DFT results

r²SCAN+D3(BJ) predicts that monoclinic AgNCO (Pm, No. 6) has an energy relative to the Cmcm ordering of 50.58 meV atom⁻¹.